First-principles data

compound, space group, theory, remark, total spin moment per formula unit [μB]
LiCa2NiN2, Pmmm, DFT (r2SCAN), the magnetic order is undecided, 0.30
tetragonal NaVN₂, "I4̄2d, No. 122", DFT (r2SCAN), -, 0.00
CsVTe2, C2/c, DFT (LDA), -, 1.47
RuAg7, I4/mmm, vdW-DF2, -, 0.00
calcite-type FeBO3, R-3c, PBEsol+U, -, 0.00
CoAuCuIn, F-43m, DFT (LDA), doubtful, 0.46
orthorhombic Os₂Rh, "Cmcm, No. 63", DFT (r2SCAN), -, 0.00
rhombohedral calcium monouranate, "R3̄m, No. 166", DFT (r2SCAN), -, 0.00
trigonal Co₃RuPd₂, "P3̄m1, No. 164", DFT (r2SCAN), the magnetic order is undecided, 0.00
tetragonal Hf₂ZrGeO₈, "I4̄2m, No. 121", DFT (r2SCAN), -, 0.00
Sc3BiO, Pm-3m, r2SCAN+rVV10, the magnetic order is undecided, 2.0
tetragonal KMgMnAs₂, "I4̄m2, No. 119", DFT (r2SCAN), -, 4.0
triclinic BAs₂O₄F, "P1, No. 1", DFT (PBE), -, 0.00
ScAgC, C2/m, DFT (r2SCAN), -, 0.00
ThHfO4, C2/c, r2SCAN+rVV10, -, 0.00
RhInSb2, Immm, r2SCAN+rVV10, -, 0.00
SrNbCN, Pmmn, DFT (r2SCAN), -, 0.00
orthorhombic Rh₂CoCu₂Al₅, "Amm2, No. 38", DFT (PBEsol), -, 0.24
monoclinic Mn₄GaAl₅, "C2/m, No. 12", DFT (r2SCAN), -, 11.49
trigonal barium manganese niobate, "P3̄m1, No. 164", r2SCAN+U, -, 0.00
monoclinic Li₅Mn₂Ni₅O₁₂, "C2, No. 5", PBE+U, another spin order may be lower, 15.00
rhombohedral KMg₄As₃, "R3̄m, No. 166", DFT (PBE), -, 0.00
tetragonal Zr₂IrGa₈, "P4/mmm, No. 123", DFT (r2SCAN), -, 0.00
hexagonal NiPt₂Sb₃, "P6₃/mmc, No. 194", DFT (r2SCAN), -, 0.00